## Ni5Al6 (Cmcm)
r2SCAN meta-GGA results
volume of the unit cell (Z = 4): 550.0 Å³

## wurtsalt ZnZrN2
r²SCAN+rVV10 results
volume of the unit cell: 48.77 Å³
number of formula units Z: 1

## AgScSe2 (No. 156)
PBEsol+U results
volume of the unit cell: 91.91 Å³
number of atoms in the cell: 4
volume per atom: 22.98 Å³

## Tl2InH3F6 (No. 12)
r2SCAN meta-GGA results
volume of the unit cell (Z = 2): 460.8 Å³
volume per atom: 19.20 Å³

## Cu3AsP (No. 63)
r²SCAN+rVV10 results
volume of the unit cell: 624.0 Å³
number of atoms in the cell: 40
volume per atom: 15.60 Å³

## GeSiO4 (No. 51)
SevenNet-l3i5 (machine-learned potential) results
volume of the unit cell: 229.7 Å³
number of formula units Z: 2

## C5Si3 (Amm2)
PET-OMAD-S (machine-learned potential) results
volume of the unit cell: 154.5 Å³
number of atoms in the cell: 16

## CsTlF3 (Pm-3m)
SevenNet-0 (machine-learned potential) results
volume of the unit cell: 110.4 Å³
number of atoms in the cell: 5
volume per atom: 22.07 Å³

## Sc3InGa2N6 (C2)
r2SCAN meta-GGA results
volume of the unit cell: 264.7 Å³
number of formula units Z: 2

## SrCa3O2(O2)2 (No. 129)
r²SCAN+rVV10 results
volume of the unit cell: 263.8 Å³
number of atoms in the cell: 20

## ScTi3S6 (No. 2)
r2SCAN meta-GGA results
volume of the unit cell (10 atoms): 192.2 Å³

## Gd2MnCo2 (No. 71)
r2SCAN meta-GGA results
volume of the unit cell (Z = 2): 190.9 Å³